Calculated properties

1. orthorhombic Hf3MgN4(100) slab (Cmmm): DFT-r2SCAN (remark: on the MgHfN2 side of (100), with the saddle 0.62 eV below the gas) r2SCAN activation energy for H2O dissociation from the gas phase 0.00 eV